{"compound": "tetragonal Hf-Ir-Pt-Sn compound Hf3Ir2Pt13Sn2", "space_group": "P4/mmm, tetragonal", "method": "PBE", "heat of formation [eV per atom]": -0.75}
{"compound": "trigonal hafnium tungsten molybdenum carbide (HfWMoC3)", "space_group": "P3m1, trigonal", "method": "PBE", "remark": "doubtful: it includes the strain energy of another functional's geometry", "heat of formation [eV per atom]": -0.25}
{"compound": "Cu3SbTe4", "space_group": "P-43m", "method": "PET-OMAD-S (machine-learned potential)", "heat of formation [eV per atom]": 0.05}
{"compound": "rhombohedral cadmium nickel oxide (CdNiO3)", "space_group": "R-3, rhombohedral", "method": "PBE", "heat of formation [eV per atom]": -0.81}
{"compound": "hexagonal strontium aluminum sulfide (SrAl4S7)", "space_group": "P63, hexagonal", "method": "r2SCAN", "heat of formation [eV per atom]": -1.43}
{"compound": "TaTiC2", "space_group": "P4/mmm", "method": "PBEsol", "heat of formation [eV per atom]": -0.86}
{"compound": "Cs2AgIrF6", "space_group": "Fm-3m", "method": "r2SCAN+rVV10", "heat of formation [eV per atom]": -2.20}
{"compound": "CsY2CuTe4", "space_group": "Cmcm", "method": "r2SCAN", "heat of formation [eV per atom]": -1.37}